Computed values

r²SCAN run on Ga3AlN4 (space group I-42m), +2.4% biaxial strain in the (001) plane finished: lattice strain perpendicular to the (001) planes = -2.661 %
r²SCAN run on Sr₄Au₃Sb (space group I4/mmm, tetragonal), -1% equibiaxial strain in (001) finished: lattice strain perpendicular to the (001) planes = 0.761 %